Computed values

[r2SCAN+rVV10 with dielectric-dependent hybrid r2SCAN band edges] cubic cadmium sulfide (110) on a cubic aluminum arsenide (110) substrate (remark: this method missed its lab check): conduction band offset Ec(CdS) − Ec(AlAs) = -0.85 eV
[r2SCAN+rVV10 with HSE06 band edges] trigonal CaMg2Sb2 (0001) on a hexagonal potassium bismuthide (0001) substrate: conduction band offset Ec(CaMg2Sb2) − Ec(K3Bi) = 0.68 eV
[r2SCAN+rVV10 with HSE06 band edges] F-43m AlSb(100) on F-43m InAs(100), fit 3 (remark: this method missed its lab check): conduction band offset Ec(AlSb) − Ec(InAs) = 1.43 eV; vs expt.: the interface of AlSb with InAs: conduction band offset 1.35 eV (in size)